DFT results

Within r2SCAN+rVV10, Y6GeSb3Se2 in C2/m is found to have a plasma frequency of 3.05 eV, an rms Fermi velocity ⟨v_F²⟩^(1/2) of 7.13 ×10⁵ m/s, a product of electrical resistivity ρ and carrier mean free path λ of 38.2 ×10⁻¹⁶ Ω m², a smallest principal plasma frequency of 2.99 eV, a maximum plasma frequency of 3.14 eV and a best-axis ρλ of 35.6 ×10⁻¹⁶ Ω m².

Sc₆BiAs₂S₃ in No. 12 was studied in r2SCAN, where its plasma frequency equals 3.38 eV, its rms Fermi velocity ⟨v_F²⟩^(1/2) equals 4.75 ×10⁵ m/s, its product of electrical resistivity ρ and carrier mean free path λ equals 21.5 ×10⁻¹⁶ Ω m², its smallest principal plasma frequency equals 2.73 eV, its maximum plasma frequency equals 3.99 eV and its best-axis ρλ equals 16.5 ×10⁻¹⁶ Ω m².

VNiRh6 in I4/mmm was studied in r2SCAN, where its plasma frequency equals 5.50 eV, its rms Fermi velocity ⟨v_F²⟩^(1/2) equals 3.68 ×10⁵ m/s, its product of electrical resistivity ρ and carrier mean free path λ equals 6.68 ×10⁻¹⁶ Ω m², its smallest principal plasma frequency equals 3.74 eV, its maximum plasma frequency equals 6.19 eV and its best-axis ρλ equals 5.38 ×10⁻¹⁶ Ω m².

NbRh in No. 38 was studied in r2SCAN, where its plasma frequency equals 3.92 eV, its rms Fermi velocity ⟨v_F²⟩^(1/2) equals 3.99 ×10⁵ m/s, its product of electrical resistivity ρ and carrier mean free path λ equals 13.5 ×10⁻¹⁶ Ω m², its smallest principal plasma frequency equals 2.36 eV, its maximum plasma frequency equals 5.46 eV and its best-axis ρλ equals 6.97 ×10⁻¹⁶ Ω m².

Within r2SCAN, Au₂In₃ in No. 194 is found to have a plasma frequency of 6.42 eV, an rms Fermi velocity ⟨v_F²⟩^(1/2) of 9.86 ×10⁵ m/s, a product of electrical resistivity ρ and carrier mean free path λ of 12.5 ×10⁻¹⁶ Ω m², a smallest principal plasma frequency of 5.44 eV, a maximum plasma frequency of 6.86 eV and a best-axis ρλ of 11.5 ×10⁻¹⁶ Ω m².

TlMo6Se8 in R-3 was studied in r2SCAN, where its plasma frequency equals 1.28 eV, its rms Fermi velocity ⟨v_F²⟩^(1/2) equals 1.41 ×10⁵ m/s, its product of electrical resistivity ρ and carrier mean free path λ equals 49.5 ×10⁻¹⁶ Ω m², its smallest principal plasma frequency equals 1.23 eV, its maximum plasma frequency equals 1.38 eV and its best-axis ρλ equals 45.9 ×10⁻¹⁶ Ω m².

Y₂Au₆Si₃ in No. 189 was studied in r2SCAN, where its plasma frequency equals 3.88 eV, its rms Fermi velocity ⟨v_F²⟩^(1/2) equals 5.66 ×10⁵ m/s, its product of electrical resistivity ρ and carrier mean free path λ equals 19.5 ×10⁻¹⁶ Ω m², its smallest principal plasma frequency equals 2.81 eV, its maximum plasma frequency equals 5.42 eV and its best-axis ρλ equals 10.7 ×10⁻¹⁶ Ω m².

ScMg₂Ag₆ in No. 15 was studied in r2SCAN, where its plasma frequency equals 3.79 eV, its rms Fermi velocity ⟨v_F²⟩^(1/2) equals 4.94 ×10⁵ m/s, its product of electrical resistivity ρ and carrier mean free path λ equals 18.4 ×10⁻¹⁶ Ω m², its smallest principal plasma frequency equals 3.63 eV, its maximum plasma frequency equals 4.01 eV and its best-axis ρλ equals 16.9 ×10⁻¹⁶ Ω m².

Within r2SCAN, CaNi₆P₄ in No. 187 is found to have a plasma frequency of 3.56 eV, an rms Fermi velocity ⟨v_F²⟩^(1/2) of 3.54 ×10⁵ m/s, a product of electrical resistivity ρ and carrier mean free path λ of 14.3 ×10⁻¹⁶ Ω m², a smallest principal plasma frequency of 3.35 eV, a maximum plasma frequency of 3.93 eV and a best-axis ρλ of 11.6 ×10⁻¹⁶ Ω m².

Within r2SCAN, Pd₂PbBi in No. 36 is found to have a plasma frequency of 3.86 eV, an rms Fermi velocity ⟨v_F²⟩^(1/2) of 5.75 ×10⁵ m/s, a product of electrical resistivity ρ and carrier mean free path λ of 20.8 ×10⁻¹⁶ Ω m², a smallest principal plasma frequency of 3.48 eV, a maximum plasma frequency of 4.15 eV and a best-axis ρλ of 18.9 ×10⁻¹⁶ Ω m².

CoPd₂Se₆ in No. 12 was studied in r2SCAN+rVV10, where its plasma frequency equals 2.52 eV, its rms Fermi velocity ⟨v_F²⟩^(1/2) equals 4.22 ×10⁵ m/s, its product of electrical resistivity ρ and carrier mean free path λ equals 36.6 ×10⁻¹⁶ Ω m², its smallest principal plasma frequency equals 1.52 eV, its maximum plasma frequency equals 3.08 eV and its best-axis ρλ equals 27.5 ×10⁻¹⁶ Ω m².

Ba₄Pd₃ in No. 166 was studied in r2SCAN, where its plasma frequency equals 2.50 eV, its rms Fermi velocity ⟨v_F²⟩^(1/2) equals 4.48 ×10⁵ m/s, its product of electrical resistivity ρ and carrier mean free path λ equals 36.0 ×10⁻¹⁶ Ω m², its smallest principal plasma frequency equals 2.30 eV, its maximum plasma frequency equals 2.60 eV and its best-axis ρλ equals 34.1 ×10⁻¹⁶ Ω m².

NbVCAs in No. 164 was studied in r2SCAN, where its plasma frequency equals 4.33 eV, its rms Fermi velocity ⟨v_F²⟩^(1/2) equals 4.57 ×10⁵ m/s, its product of electrical resistivity ρ and carrier mean free path λ equals 12.4 ×10⁻¹⁶ Ω m², its smallest principal plasma frequency equals 4.12 eV, its maximum plasma frequency equals 4.74 eV and its best-axis ρλ equals 10.6 ×10⁻¹⁶ Ω m².

Within r2SCAN, ordered ScMg₀.₅Zn₂.₅ in No. 38 is found to have a plasma frequency of 4.60 eV, an rms Fermi velocity ⟨v_F²⟩^(1/2) of 5.48 ×10⁵ m/s, a product of electrical resistivity ρ and carrier mean free path λ of 13.8 ×10⁻¹⁶ Ω m², a smallest principal plasma frequency of 4.05 eV, a maximum plasma frequency of 5.27 eV and a best-axis ρλ of 10.4 ×10⁻¹⁶ Ω m².

La3Rh7B2 in I4/mmm was studied in r2SCAN, where its plasma frequency equals 2.79 eV, its rms Fermi velocity ⟨v_F²⟩^(1/2) equals 2.68 ×10⁵ m/s, its product of electrical resistivity ρ and carrier mean free path λ equals 19.6 ×10⁻¹⁶ Ω m², its smallest principal plasma frequency equals 1.21 eV, its maximum plasma frequency equals 3.30 eV and its best-axis ρλ equals 14.1 ×10⁻¹⁶ Ω m².

SrMgPd5P2 in P4/mmm was studied in r2SCAN, where its plasma frequency equals 3.37 eV, its rms Fermi velocity ⟨v_F²⟩^(1/2) equals 5.18 ×10⁵ m/s, its product of electrical resistivity ρ and carrier mean free path λ equals 24.9 ×10⁻¹⁶ Ω m², its smallest principal plasma frequency equals 3.28 eV, its maximum plasma frequency equals 3.41 eV and its best-axis ρλ equals 23.5 ×10⁻¹⁶ Ω m².

Within r2SCAN, MoRhPdPt in P4mm is found to have a plasma frequency of 6.95 eV, an rms Fermi velocity ⟨v_F²⟩^(1/2) of 5.97 ×10⁵ m/s, a product of electrical resistivity ρ and carrier mean free path λ of 6.38 ×10⁻¹⁶ Ω m², a smallest principal plasma frequency of 4.67 eV, a maximum plasma frequency of 7.85 eV and a best-axis ρλ of 5.07 ×10⁻¹⁶ Ω m².

Within r2SCAN, Sc₃Mg₂Ni₂ in No. 65 is found to have a plasma frequency of 3.06 eV, an rms Fermi velocity ⟨v_F²⟩^(1/2) of 3.50 ×10⁵ m/s, a product of electrical resistivity ρ and carrier mean free path λ of 20.6 ×10⁻¹⁶ Ω m², a smallest principal plasma frequency of 2.27 eV, a maximum plasma frequency of 3.46 eV and a best-axis ρλ of 16.5 ×10⁻¹⁶ Ω m².

CrNi6Al in P4/mmm was studied in r2SCAN, where its plasma frequency equals 3.24 eV, its rms Fermi velocity ⟨v_F²⟩^(1/2) equals 2.21 ×10⁵ m/s, its product of electrical resistivity ρ and carrier mean free path λ equals 13.2 ×10⁻¹⁶ Ω m², its smallest principal plasma frequency equals 2.74 eV, its maximum plasma frequency equals 3.46 eV and its best-axis ρλ equals 11.6 ×10⁻¹⁶ Ω m².

Within r2SCAN, Ti₂GaN in No. 160 is found to have a plasma frequency of 3.77 eV, an rms Fermi velocity ⟨v_F²⟩^(1/2) of 4.07 ×10⁵ m/s, a product of electrical resistivity ρ and carrier mean free path λ of 14.8 ×10⁻¹⁶ Ω m², a smallest principal plasma frequency of 2.75 eV, a maximum plasma frequency of 4.19 eV and a best-axis ρλ of 13.0 ×10⁻¹⁶ Ω m².

Within r2SCAN, Ca₃Ag₇Ge₄ in No. 44 is found to have a plasma frequency of 3.49 eV, an rms Fermi velocity ⟨v_F²⟩^(1/2) of 5.82 ×10⁵ m/s, a product of electrical resistivity ρ and carrier mean free path λ of 25.5 ×10⁻¹⁶ Ω m², a smallest principal plasma frequency of 2.48 eV, a maximum plasma frequency of 4.58 eV and a best-axis ρλ of 15.7 ×10⁻¹⁶ Ω m².

Within r2SCAN, ScNi₆P₄ in No. 187 is found to have a plasma frequency of 3.30 eV, an rms Fermi velocity ⟨v_F²⟩^(1/2) of 3.62 ×10⁵ m/s, a product of electrical resistivity ρ and carrier mean free path λ of 17.2 ×10⁻¹⁶ Ω m², a smallest principal plasma frequency of 2.99 eV, a maximum plasma frequency of 3.84 eV and a best-axis ρλ of 13.0 ×10⁻¹⁶ Ω m².

Within r2SCAN, La₂Au₄Zn₃Ga in No. 115 is found to have a plasma frequency of 4.14 eV, an rms Fermi velocity ⟨v_F²⟩^(1/2) of 4.77 ×10⁵ m/s, a product of electrical resistivity ρ and carrier mean free path λ of 14.9 ×10⁻¹⁶ Ω m², a smallest principal plasma frequency of 3.23 eV, a maximum plasma frequency of 4.53 eV and a best-axis ρλ of 12.0 ×10⁻¹⁶ Ω m².

Within r2SCAN, MnCuAu in I4mm is found to have a plasma frequency of 6.63 eV, an rms Fermi velocity ⟨v_F²⟩^(1/2) of 9.67 ×10⁵ m/s, a product of electrical resistivity ρ and carrier mean free path λ of 11.5 ×10⁻¹⁶ Ω m², a smallest principal plasma frequency of 6.28 eV, a maximum plasma frequency of 6.80 eV and a best-axis ρλ of 10.5 ×10⁻¹⁶ Ω m².